Simulation summary

ZnPbSe2 (I-42d) was studied in SCAN+rVV10, where its unit-cell volume (Z = 4) equals 419.0 Å³ and its volume per atom equals 26.19 Å³.